First-principles data

Task: estimate the LDA result for Tl2ZrBr6 (R-3).
Answer: calculated band gap E_g 2.42 eV

Q: What does RPBE give for NbTi2O6 (P-31m) (compare: mixture)?
A: The RPBE band gap is 0.00 eV.

Task: estimate the vdW-DF-C09 result for VNbFeO6 (P1).
Answer: D(E) averaged from about 0.2 eV below to about 0.2 eV above E_F 0.438 states/eV per atom, spin polarization around the Fermi energy -99.96 % and highest spin magnetic moment among all atomic sites 3.607 μB

Q: What does r²SCAN give for Ca2MgF6 (P42/mnm) (at 600 K)?
A: The phonon frequency below which 50% of the heat is carried is 81 cm⁻¹ and the phonon frequency below which 90% of the heat is carried is 265 cm⁻¹.